C16H12Ag2N8 [P-1, no. 2]; r2SCAN+rVV10; electric field gradient Vzz at Ag: 13.1 ×10²¹ V/m²; Ag-site field-gradient asymmetry parameter: 0.40
Ta2V2WRu [P4mm, no. 99]; PET-OMat-S (machine-learned potential); highest zone-center phonon frequency of the computed cell: 294.0 cm^-1; Ta4WRu–V4WRu mixing energy (P4/mmm endmembers as reference): 23.09 meV atom⁻¹
YHSe [P-6m2, no. 187]; DFT (r2SCAN); powder SHG coefficient: 7.27 pm/V; largest nonlinear optical coefficient d with fundamental and second harmonic polarised in the same direction: 10.5 pm/V; Miller's delta: 0.023 pm/V
C30H32N2 [P-1, no. 2]; r2SCAN+rVV10; E above hull: 152 meV atom⁻¹; cohesive energy: 4.96 eV atom⁻¹; mass density: 1.24 g/cm^3
LaTaO4(001) [P2_1/c]/AlN(11-20) [P6_3mc] interface; r2SCAN+rVV10; work of separation: 1.61 J/m²; d_min (film–substrate): 1.77 Å; interface dipole barrier: -0.901 eV
Zr2Pt2AlSb [I-42d], on the lattice of Zr2Ni2AlSb; hybrid DFT (HSE06); calculated smallest direct gap: 1.698 eV
ZrPt6Al [P4/mmm]; DFT (r2SCAN); heat of formation: -0.93 eV atom⁻¹
SrAl2Si2 [P-3m1, no. 164]; r2SCAN + SOC (remark: The undoped crystal's own electrons and holes change the coefficient by 10 μV/K or more up to 10²⁰ per cm³ at 300 K, up to 10²⁰ at 600 K and up to 10²¹ at 900 K, and the second set's often at heavier doping and lower temperature too. Those values, of which some even have their sign reversed, hang on the overlap, and on giving electrons and holes the same relaxation time. r2SCAN can close a real gap. HSE06 gives these bands no gap); Seebeck coefficient S of the undoped material at 300 K: -34 μV K⁻¹; Seebeck coefficient S of the undoped material at 600 K: -51 μV K⁻¹; Seebeck coefficient S of the undoped material at 900 K: -58 μV K⁻¹
La2OsAgC [P4/mmm, no. 123]; DFT (r2SCAN); volume: 22.5 Å3/atom
La7Mo7O30 [R-3, no. 148]; r2SCAN+U; linear pressure coefficient of Eg: -20.6 meV/GPa; calculated derivative of the band gap with respect to ln V: 2.33 eV; calculated direct band gap deformation potential ∂Eg,dir/∂ln V: 2.33 eV; normalized volume derivative of the magnetic moment, (V/M)(dM/dV): 0.06; inverse volume compressibility: 113 GPa
C14H8Br2S2 [C2/c, no. 15]; r2SCAN+rVV10; E above hull: 179 meV atom⁻¹; cohesive energy: 5.16 eV atom⁻¹; mass density: 2.15 g/cm^3
Cs2GeOS2 [C2/m, no. 12]; r2SCAN+rVV10; E above hull: 2 meV atom⁻¹; cohesive energy: 3.88 eV atom⁻¹; mass density: 3.80 g/cm^3